Computed values

- AuAlS₂ (#156): PET-OMat-S+D3(BJ) (machine-learned potential) conventional cell volume 71.15 Å³, number of atoms in the cell 4
- Pb₃CdSe₄ (#166): DFT-PBEsol conventional cell volume (hexagonal axes) 643.0 Å³, number of formula units Z 3, volume per atom 26.79 Å³
- half-Heusler NbRuSb: r2SCAN+rVV10 conventional cell volume (Z = 4) 232.1 Å³
- Cd2SeTe (R3m): Stillinger-Weber (force field) conventional cell volume (hexagonal axes) 368.7 Å³, number of atoms in the cell 12, volume per atom 30.73 Å³
- Ba₃ScRu₂O₉ (#164): DFT-r2SCAN conventional cell volume (Z = 1) 199.3 Å³
- Ga₄AlBAs₄Sb₂ (#8): DFT-HSE06 conventional cell volume 551.4 Å³, number of formula units Z 2
- C₂BiO₃ (#12): r2SCAN+D3(BJ) conventional cell volume (Z = 4) 329.9 Å³, volume per atom 13.74 Å³
- Sr4AlIn3 (Pm): WC conventional cell volume 273.1 Å³, number of formula units Z 1, volume per atom 34.14 Å³